Simulation summary

Ce1 Pa3 Rb4 S12 (Im-3m) was studied in r2SCAN+rVV10, where its unit cell volume equals 1166 Å³ and its number of atoms in the cell equals 40.
Within DFT (PBEsol), F6 Mo1 Sr1 (I4/m) is found to have a unit cell volume (16 atoms) of 328.0 Å³.
Within DFT (PBEsol), Pb3 Se1 Te2 (P-3m1) is found to have a unit cell volume of 190.2 Å³ and a number of atoms in the cell of 6.
Ca3 Sn2 Te4 (R-3m) was studied in r2SCAN meta-GGA, where its unit cell volume (hexagonal axes, Z = 3) equals 949.6 Å³.
H1 In1 O2 (Pmn21) was studied in r2SCAN meta-GGA, where its unit cell volume equals 80.24 Å³, its number of atoms in the cell equals 8 and its volume per atom equals 10.03 Å³.
Within DFT (PBEsol), Al2 La1 O6 Sc1 (I-42m) is found to have a unit cell volume of 201.3 Å³ and a number of atoms in the cell of 20.
Within r2SCAN meta-GGA, Cu3 O4 Ti1 (C2/m) is found to have a unit cell volume (Z = 2) of 189.4 Å³.
Within r2SCAN meta-GGA, Ta2NbRu (Fm-3m) is found to have a unit cell volume (Z = 4) of 265.7 Å³ and a volume per atom of 16.61 Å³.
Within rev-vdW-DF2, NaLiHSiB3O8 (P21/c) is found to have a unit cell volume of 596.4 Å³ and a number of formula units Z of 4.
Cu1 F6 K1 Mn1 (C2/c) was studied in r2SCAN+U, where its unit cell volume (Z = 4) equals 545.8 Å³ and its volume per atom equals 15.16 Å³.
Hf1 Ir1 (P4/mmm) was studied in DFT (PBEsol), where its unit cell volume equals 33.92 Å³ and its number of formula units Z equals 1.
Within DFT (PBE), rock-salt HfN (Fm-3m) is found to have a unit cell volume (8 atoms) of 94.46 Å³.
Within r2SCAN meta-GGA, Ge3 Ni1 (P-1) is found to have a unit cell volume (80 atoms) of 1442 Å³.
Ru2Pt (R32) was studied in r2SCAN meta-GGA, where its unit cell volume (hexagonal axes, Z = 6) equals 253.3 Å³.
CaIr2C2 (Fddd) was studied in OFR2, where its unit cell volume equals 560.5 Å³ and its number of atoms in the cell equals 40.
Within r2SCAN meta-GGA, Nb1 O4 Y1 (P2/c) is found to have a unit cell volume (12 atoms) of 146.6 Å³.